The Geᵢ defect in calcium metagermanate garnet was studied in HSE06 (remark: further charges may be stable), where its trap level Et − Ev (4+/2+) equals 2.38 eV, its trap depth Ec − Et (4+/2+) equals 2.20 eV, its trap level Et − Ev (2+/0) equals 3.73 eV and its trap depth Ec − Et (2+/0) equals 0.84 eV. Within r2SCAN with HSE06 band edges, the Ni_Li defect in tetragonal lithium calcium germanate [I-42m] is found to have a trap level Et − Ev (2+/+) of 0.88 eV, a trap depth Ec − Et (2+/+) of 5.30 eV, a trap level Et − Ev (+/0) of 3.56 eV, a trap depth Ec − Et (+/0) of 2.61 eV and a trap level Et − Ev (2−/3−) of 6.00 eV. F on C's site next to P on Si's site in 4H-SiC [P63mc] was studied in HSE06, where its trap level Et − Ev (3+/2+) equals 0.29 eV, its trap depth Ec − Et (3+/2+) equals 2.85 eV, its trap level Et − Ev (2+/+) equals 1.99 eV, its trap depth Ec − Et (2+/+) equals 1.15 eV, its trap level Et − Ev (+/0) equals 2.42 eV and its trap depth Ec − Et (+/0) equals 0.72 eV. The Al_Zr defect in rhombohedral ZrMgN₂ [R-3m] was studied in r2SCAN with HSE06 band edges, where its trap level Et − Ev (0/−) equals 0.01 eV and its trap depth Ec − Et (0/−) equals 2.04 eV. Within r2SCAN+rVV10 with HSE06 band edges, the F_S defect in monoclinic zinc hexathiohypodiphosphate [C2/m] (8j site at (0.25, 0.33, 0.25)) is found to have a trap level Et − Ev (+/−) of 1.40 eV and a trap depth Ec − Et (+/−) of 1.78 eV. Within DD-RSH-CAM, the Zr_Dy defect in monoclinic NbDySr₂O₆ [P2₁/c] (remark: further charges may be stable; 4f levels left out) is found to have a trap level Et − Ev (+/0) of 5.25 eV, a trap depth Ec − Et (+/0) of 0.91 eV, a trap level Et − Ev (0/−) of 5.91 eV and a trap depth Ec − Et (0/−) of 0.25 eV. Li on Zn's site in Zn3WN4 [Pmn21] (site 2a at 0 0.17 0) was studied in r2SCAN with HSE06 band edges, where its trap level Et − Ev (0/−) equals 0.12 eV and its trap depth Ec − Et (0/−) equals 3.72 eV. The Gaᵢ defect in triclinic AlGa₃O₆ [P-1] was studied in DD-RSH-CAM (remark: further charges may be stable), where its trap level Et − Ev (3+/2+) equals 4.87 eV, its trap depth Ec − Et (3+/2+) equals 1.42 eV, its trap level Et − Ev (2+/+) equals 5.01 eV, its trap depth Ec − Et (2+/+) equals 1.27 eV, its trap level Et − Ev (+/0) equals 6.25 eV and its trap depth Ec − Et (+/0) equals 0.04 eV. Within HSE06, the Ptᵢ defect in amorphous LaSiO (atomic ratio La:Si:O = 18.2:18.2:63.6) (arithmetic mean over sites) (remark: this method failed its lab check; a learned potential made the glass) is found to have a trap level Et − Ev (2+/0) of 2.68 eV and a trap depth Ec − Et (2+/0) of 3.15 eV. Within r2SCAN+rVV10 with HSE06 band edges, the Hᵢ defect in beta-thorium chloride is found to have a trap level Et − Ev (+/−) of 3.02 eV and a trap depth Ec − Et (+/−) of 2.29 eV. The S_Cd defect in orthorhombic Cd₃TeS₂ [Fdd2] (crystallographic site 16b, atomic coordinates (0.02, 0.08, 0.51)) was studied in r2SCAN+rVV10 with HSE06 band edges (remark: further charges may be stable), where its trap level Et − Ev (−/2−) equals 1.51 eV and its trap depth Ec − Et (−/2−) equals 0.16 eV. The Li_Ca defect in γ-tricalcium orthophosphate (multiplicity 6, Wyckoff letter c, fractional position 0, 0, 0.2) was studied in DD-RSH-CAM (remark: further charges may be stable), where its trap level Et − Ev (0/−) equals 1.91 eV and its trap depth Ec − Et (0/−) equals 7.64 eV.